Simulation summary

Crystal, Space group, Functional, Result
ZrTi2MoZn2, Cmmm, r²SCAN+SOC, unit cell volume (Z = 2) 198.8 Å³
Be2TeS, P2/m, PBEsol+D3(BJ), unit cell volume (8 atoms) 143.3 Å³